We ran r2SCAN+rVV10 on tetragonal copper(II) telluride (space group P4/nmm) and found that its nearest neighbours (Cu–Te) is 2.58 Å. We ran r2SCAN+rVV10 on rhombohedral KBa$_{2}$InI$_{6}$ (space group R3) and found that its nearest neighbours (Ba–I) is 3.41 Å, its nearest neighbours (K–I) is 3.45 Å and its nearest neighbours (In–I) is 3.46 Å. We ran r2SCAN+rVV10 on LaTe2 (space group Pma2) and found that its nearest neighbours (Te–Te) is 3.05 Å and its nearest neighbours (La–Te) is 3.27 Å. We ran r2SCAN+rVV10 on orthorhombic Ge$_{4}$Te$_{9}$ (space group Pca2$_{1}$) and found that its nearest neighbours (Ge–Te) is 2.57 Å.